First-principles data

## RhNiAl<sub>2</sub> (C2/m)
DFT-PBEsol results
volume of the unit cell (Z = 2): 104.2 Å³

## In2NbVO8 (P2)
DFT (LDA) results
volume of the unit cell (12 atoms): 134.9 Å³

## HgC<sub>4</sub>F<sub>6</sub> (P-1)
optB86b-vdW results
volume of the unit cell: 157.4 Å³
number of atoms in the cell: 11

## ordered In<sub>0.5</sub>Al<sub>0.5</sub>N (Pna2<sub>1</sub>)
HSEsol results
volume of the unit cell (16 atoms): 198.7 Å³